DFT results

HSE06 gives triclinic (NH4)2Rb3Al4TaF22 [P1] an energy relative to competing phases of 24 meV atom⁻¹.
r2SCAN+rVV10 gives cubic germanium telluride [P2_13] an energy relative to competing phases of 44 meV atom⁻¹.
r2SCAN gives trigonal Ta7C3 [P-3] an energy relative to competing phases of 67 meV atom⁻¹ and a total density of states (TDOS) at E_F of 0.50 per eV per atom.
r2SCAN gives Sr2Gd2O5 [Pbam] an energy relative to competing phases of 35 meV atom⁻¹.
r2SCAN gives rhombohedral CaInGe2Te4 [R-3m] an energy relative to competing phases of 142 meV atom⁻¹ and a total density of states (TDOS) at E_F of 0.37 per eV per atom.
r2SCAN gives orthorhombic MgRuRhIrGeSi [Pnma] an energy relative to competing phases of 71 meV atom⁻¹ and a total density of states (TDOS) at E_F of 0.30 per eV per atom.
r2SCAN predicts that tetragonal TaWN [P4/nmm] (remark: with spin-orbit coupling) has an energy relative to competing phases of 83 meV atom⁻¹.
r2SCAN gives Gd2S3-type scandium oxide an energy relative to competing phases of 164 meV atom⁻¹.
r2SCAN+U predicts that orthorhombic iron(III) niobate [Pbcn] has an energy relative to competing phases of 11 meV atom⁻¹.